Simulation summary

When Ti2VO4 (C2/m) (temperature: 300) is calculated with Boltzmann equation in r2SCAN+U (remark: without scattering by spins), the mean phonon thermal conductivity κph at 300 K calculated using r2SCAN with a Hubbard U correction is 19.12 W/mK, the lowest directional κL at 300 K (r2SCAN+U, phonon BTE) is 14.44 W/mK and the r2SCAN+U Boltzmann-transport phonon thermal conductivity anisotropy factor (highest/lowest direction) at T = 300 K is 1.52.